Formula & Symmetry & Case & Functional & Remark & Result \\
\hline
HfMnFe$_{4}$ & F$\bar{4}$3m, No. 216 & - & r²SCAN & - & calculated density 9.48 g/cc; energy above the convex hull of competing phases 0 meV atom⁻¹; atomisation energy per atom 4.86 eV/atom; density of states at the Fermi level 0.57 per eV per atom \\
In$_{2}$SiTe & I$\bar{4}$2d, No. 122 & (211) surface & r²SCAN & - & surface energy σ 0.56 J m⁻² \\
Sr$_{3}$Si$_{2}$As$_{4}$ & C2/c, No. 15 & As vacancy defect, 8f position, fractional coordinates 0.24, 0.43, 0.25, synthesis conditions most favouring the defect & r²SCAN+rVV10 with HSE06 band edges & further charges may be stable & formation energy (E$_{F}$ = E$_{g}$/2) 1.61 eV \\
RbHg5Br11 & C2/m & - & r²SCAN+rVV10 & - & b-axis hole effective mass 2.3 m_0; m$_{h}$ at 2° to [100] 4.2 m_0; hole effective mass at 2° from the normal to the ab plane 18 m_0 \\
HfAg$_{2}$Zn$_{9}$ & R$\bar{3}$m, No. 166 & - & r²SCAN & - & average QTAIM atomic volume of Hf 16.8 Å^3; average QTAIM atomic volume of Ag 18.9 Å^3; average QTAIM atomic volume of Zn 14.1 Å^3 \\
ZnGa$_{2}$S$_{4}$ & P$\bar{4}$2m, No. 111 & S antisite on the Ga site, in the growth limit that most favours this defect & r²SCAN with HSE06 band edges & - & formation energy (E$_{F}$ = E$_{g}$/2) 2.56 eV \\
CaZn$_{2}$Sn$_{2}$ & C2/m, No. 12 & - & r²SCAN & - & unscreened free-electron (Drude) plasma energy 1.89 eV; minimum unscreened ħω_p over polarizations 1.33 eV; ħω of the lowest plasmon 12.63 eV; solar absorptance at zero transmittance 40 %; VLT (10 nm film) 14 %; hyperbolic bandwidth 0.00 eV \\
HfSiO4 & I41/amd & P on Si's site next to a vacancy of Si & r²SCAN & P_Si–v_Si(-3) may not be converged; P_Si–v_Si(-5) has rearranged away from the named sites; P_Si–v_Si(-5) may not be converged; P_Si–v_Si can rearrange into a lower defect & (5-/3-) CTL above the VBM 5.69 eV \\
BaMgIn$_{2}$Ge & Imm2, No. 44 & - & r²SCAN & - & lightness in the CIE L*a*b* color space 79; a* value -4; b* 0.00; chroma in the CIE L*a*b* colour space 4 \\
ScTaCo2BiSb & I-4 & - & r²SCAN & - & theoretical band-gap energy 1.14 eV \\
CaHfF$_{6}$ & Cmme, No. 67 & - & r²SCAN & - & electron effective mass along b 4.6 m_0; effective electron mass in the a direction 9.3 m_0; electron effective mass along the c axis 45 m_0 \\
Mg$_{4}$RhZn & I4/mcm, No. 140 & - & r²SCAN & - & plasma frequency ω$_{p}$ 6.07 eV; v$_{F}$,rms 7.98 ×10⁵ m/s; ρ·λ 11.2 ×10⁻¹⁶ Ω m²; minimum unscreened plasma frequency 5.43 eV; largest principal value of ω$_{p}$ 6.36 eV; best-axis ρλ 10.6 ×10⁻¹⁶ Ω m² \\
SmCo4B4 & P42/n & - & r²SCAN+DMFT at 600 K with a fixed double counting & 4f levels left out & magnetic-ion PDOS normalized to the total DOS at the poorer DMFT gap edge (0 when the gap is absent or determined by a wide band) 0.00 % \\
CuGaSe$_{2}$(103) (I$\bar{4}$2d)/CuInS$_{2}$(103) (I$\bar{4}$2d) interface, fit 3 & - & - & r²SCAN+rVV10 & - & work of separation 1.70 J m⁻²; minimum distance across the interface 2.24 angstrom; interface dipole energy -0.28 eV \\
SrCuSF & P4/nmm, No. 129 & substitutional vanadium impurity at the Cu site, in the growth limit that most favours this defect & r²SCAN with HSE06 band edges & further charges may be stable & energy of formation for net charge +2 with the electron chemical potential at the VBM 0.99 eV; energy of formation for net charge +1 with the electron chemical potential at the VBM 1.61 eV; energy of formation for net charge 0 with the electron chemical potential at the VBM 3.41 eV; energy of formation for net charge -1 with the electron chemical potential at the VBM 5.69 eV; energy of formation for net charge -2 with the electron chemical potential at the VBM 8.69 eV \\
(O$_{2}$)PdF$_{5}$ & P1, No. 1 & - & r²SCAN+rVV10 & - & elastic stiffness C11 146 GPa; elastic stiffness C12 6.8 GPa; elastic stiffness C13 7.5 GPa; elastic stiffness C22 38.1 GPa; elastic stiffness C23 15.2 GPa; elastic stiffness C33 40.6 GPa \\
Mg6PdSn2 & P-62m & 119Sn Mössbauer spectrum & r²SCAN & - & δ(Sn) relative to CaSnO$_{3}$ or SnO$_{2}$ 2.11 mm/s; quadrupolar splitting for Sn -1.78 mm/s; principal EFG component V$_{zz}$ at the Sn site 21.5 ×10²¹ V/m²; EFG asymmetry (Sn) 0.00 \\
Sc3Bi & I4/mmm & - & r²SCAN & - & electronic DOS at the Fermi energy 0.54 per eV per atom \\
Tl$_{2}$PbCr$_{2}$O$_{8}$ & R$\bar{3}$m, No. 166 & - & r²SCAN+rVV10 & - & net magnetization 0.00 Bohr magnetons per atom \\
AlF$_{3}$(10$\bar{1}$1) (R$\bar{3}$c)/MoSe$_{2}$(0001) (P6$_{3}$/mmc) interface & - & - & r²SCAN+rVV10 & - & work of separation 0.16 J m⁻²; minimum interfacial distance 3.05 angstrom; interface dipole potential 0.21 eV \\
La$_{2}$Bi$_{4}$O$_{9}$ & C2, No. 5 & - & r²SCAN & - & hydrostatic piezoelectric strain constant 6.2 pC/N; lowest principal piezoelectric d coefficient (E ∥ polar axis) -2.5 pC/N; largest shear component of the piezoelectric tensor d$_{ij}$ 56.4 pC/N; k²_max (thickness-shear mode) 16.6 % \\
CaIrGa$_{2}$Al$_{2}$ & Pmma, No. 51 & - & r²SCAN & - & absorption cross section per particle volume (C$_{abs}$/V) for a small sphere immersed in water, 400 to 700 nm 9.3 μm²/μm³; absorption cross section per particle volume (C$_{abs}$/V) for a small sphere immersed in water, 700 to 1350 nm 5.0 μm²/μm³ \\
Zr4SiCN4 & R3m & - & r²SCAN & - & calculated density 6.47 g/cc; energy above the convex hull of competing phases 78 meV atom⁻¹; atomisation energy per atom 6.97 eV/atom; density of states at the Fermi level 0.07 per eV per atom \\
LaNi$_{2}$(111) (Fd$\bar{3}$m)/Be(0001) (P6$_{3}$/mmc) interface & - & - & r²SCAN+rVV10 & - & minimum interfacial distance 2.20 angstrom \\